Simulation summary

Within r²SCAN+rVV10, Ba3AgZnP3 in P21/m is found to have an E_form of -1.0 eV/atom.
La3Bi in Pm-3m, No. 221 was studied in anisotropic Eliashberg theory in PBEsol, where its Tc obtained by solving the anisotropic Eliashberg equations equals 4.6 K.
Within r²SCAN, LuCuAl in P-62m, No. 189 is found to have an E_form of -0.5 eV/atom.
NbCrSi in P-62m, No. 189 was studied in r²SCAN, from the Fermi surface, where its average plasma frequency equals 1.96 eV.
Within r²SCAN, RbPb2Ta3O10 in Amm2 is found to have an E_form of -2.6 eV/atom.
KHg2-type SrAl2 was studied in r²SCAN, where its net spin moment equals 0.0 μB/atom.
When unstrained HfS2 (CdI2 type, P-3m1) is measured, the static permittivity is 20.5 (in the basal plane, 298 K, from oscillator fit to reflectance, infrared reflectance). 1T-HfS2 in P-3m1 (+3% biaxial strain in the (0001) plane) was studied in PBE+D3(BJ), where its εs equals 31.
CsCl-type ScCu (on the lattice of ScPt) was studied in GGA-PBE (remark: doubtful), where its mean carrier speed at the Fermi energy equals 4.855 10⁵ m/s.
Within r²SCAN, Th3Sb4 in I-43d, No. 220 is found to have a computed band gap of 0.3 eV.
rock-salt lithium bromide was studied in PBE+D3, where its orientationally averaged effective hole mass (harmonic average) equals 1.039 m_e.
Within r²SCAN+rVV10, for the best-conducting or the mean polarisation, RaBaBi in I4/mmm, No. 139 (wavelength: 633, thickness: 10) (remark: above a zero of ε1 at 0.59 eV that is too damped to count) is found to have an energy ħω_pl of the lowest plasma resonance (highest-conductivity or mean polarisation) of 8.70 eV.
Ac2NiMnO6 in I4/m, No. 87 (double counting: following, kelvin: 600) was studied in PBEsol+DMFT at 600 K, where its smaller of the magnetic-ion shares of the valence and conduction band edge states in DMFT, taken as 0 when no gap exists or a wide band sets it equals 39 %.
Within LDA, a sheet of MoTe2 in P21/m (1 layer) is found to have a cleavage energy Ecl of 0.2 J m⁻².
Within PET-OMAD-S (machine-learned potential), LaIr2 in Fd-3m is found to have a G_VRH of 55.21 GPa, a Young's modulus E in the Hill approximation of 149.8 GPa, a c11 of 228.7 GPa, a c12 of 146.9 GPa, a c44 of 67.49 GPa and a ν_VRH of 0.357.
Within LDA (VWN), WC-type niobium nitride (-2% biaxial strain in the (11-20) plane) is found to have a density of states within about 0.2 eV of the Fermi energy of 0.123 states/eV per atom.
CaCd2P2 in P-3m1 was studied in GGA-PBEsol, where its lowest optical phonon frequency at Γ (imaginary shown as negative) equals 76.14 cm⁻¹, its average κL at room temperature equals 3.569 W/mK, its κL (⊥ c, 300 K) equals 3.841 W/mK, its c-axis lattice thermal conductivity at room temperature equals 3.025 W/mK and its average lattice thermal conductivity of the isotopically pure crystal at room temperature equals 3.618 W/mK.